Simulation summary

When the (101) facet of FeCaPN (space group P4/nmm, no. 129) (terminated by Ca over Fe) is calculated with r²SCAN, the work function is 2.1 eV.
When the (110) facet of intermetallic La3Pt3Bi4 (space group I-43d, no. 220) (terminated by 2 Bi over LaPt) is calculated with r2SCAN+rVV10, the work function is 4.4 eV.
When the (110) surface of TiPd (space group P4/mmm) (21.7 Å film) is calculated with rev-vdW-DF2, the work function is 4.3 eV.
When the (10-10) facet of intermetallic Hf3PdNi2Al3 (space group P-62m, no. 189) (t_film = 12.0 Å) is calculated with r²SCAN, the work function is 4.0 eV.
When the (100) facet of AgMnLa2As2O2 (space group P-4m2, no. 115) (terminated by LaAgAsO over LaMnAsO) is calculated with r²SCAN, the work function is 3.5 eV.
When the (10-10) surface of Ti2GaC MAX phase (space group P63/mmc) (5.3 Å film) is calculated with GGA-PBEsol, the work function is 4.4 eV.
When the (110) facet of calcium rhodium phosphide CaRhP (space group I41md, no. 109) (t_film = 10.2 Å) is calculated with MVS, the work function is 3.7 eV.
We ran r²SCAN on the (010) facet of perovskite NiSmO3 (space group Pnma, no. 62) (terminated by O over Ni) and found that its work function is 6.6 eV.
We ran r²SCAN on the (100) facet of calcium yttrium oxide CaY2O2 (space group I4/mmm, no. 139) (t_film = 5.8 Å) and found that its work function is 2.5 eV.
We ran AM05 on the (10-10) facet of intermetallic La6GaSn2 (space group P-62m, no. 189) (t_film = 7.1 Å) and found that its work function is 2.1 eV.
We ran r²SCAN on the (011) facet of manganese palladium phosphide Mn3PdP4 (space group P21/m, no. 11) and found that its work function is 5.2 eV.
When the (013) surface of ZrCoP (space group Pnma) (no spin) is calculated with r2SCAN+rVV10, the work function is 3.9 eV.